Simulation summary

| Formula | Space group | Theory | Principal component of the electric field gradient at the strontium site [×10²¹ V/m²] | (V_xx − V_yy)/V_zz at the Sr site | Sr NQCC (absolute value) [MHz] | Highest ν_NQR(Sr) [MHz] |
|---|---|---|---|---|---|---|
| SrGa4Se7 | Pmn2_1 | r2SCAN+rVV10 | -2.88 | 0.04 | 21.2 | 3.54 |